Formula, Space group, Theory, Result
InTaTe2O8, Pca21, r²SCAN, field gradient Vzz (In) -5.08 ×10²¹ V/m²; field gradient's asymmetry (In) 0.40; quadrupole coupling size (In) 94.8 MHz; highest NQR line (In) 15.6 MHz; field gradient Vzz (Ta) 24.9 ×10²¹ V/m²; field gradient's asymmetry (Ta) 0.12
ErIrGa, Pnma, r²SCAN, field gradient Vzz (Ga) 5.73 ×10²¹ V/m²; field gradient's asymmetry (Ga) 0.83; quadrupole coupling size (Ga) 23.7 MHz; highest NQR line (Ga) 13.1 MHz
Mn2Ca2As2N, I4/mmm, r²SCAN, field gradient Vzz (N) -3.76 ×10²¹ V/m²; field gradient's asymmetry (N) 0.00; quadrupole coupling size (N) 1.86 MHz; highest NQR line (N) 1.39 MHz
C8H10I2, C2/c, r2SCAN+rVV10, field gradient Vzz (I) 103 ×10²¹ V/m²; field gradient's asymmetry (I) 0.09; quadrupole coupling size (I) 1722 MHz; highest NQR line (I) 516 MHz
InCu2Zr2, P42/mnm, r²SCAN, field gradient Vzz (Cu) 3.01 ×10²¹ V/m²; field gradient's asymmetry (Cu) 0.82; quadrupole coupling size (Cu) 16.0 MHz; highest NQR line (Cu) 8.84 MHz; field gradient Vzz (In) 8.94 ×10²¹ V/m²; field gradient's asymmetry (In) 0.00
anti-ThCr2Si2-type BiCe2O2, I4/mmm, r²SCAN, field gradient Vzz (Bi) -48.1 ×10²¹ V/m²; field gradient's asymmetry (Bi) 0.05; quadrupole coupling size (Bi) 490 MHz; highest NQR line (Bi) 81.7 MHz; field gradient Vzz (O) 0.39 ×10²¹ V/m²; field gradient's asymmetry (O) 0.10
RbSbOSe, Cc, r2SCAN+rVV10, field gradient Vzz (Se) 31.2 ×10²¹ V/m²; field gradient's asymmetry (Se) 0.36
Au5Pd4Sc, P-1, r²SCAN, field gradient Vzz (Sc) 0.97 ×10²¹ V/m²; field gradient's asymmetry (Sc) 0.52; quadrupole coupling size (Sc) 5.16 MHz; highest NQR line (Sc) 1.08 MHz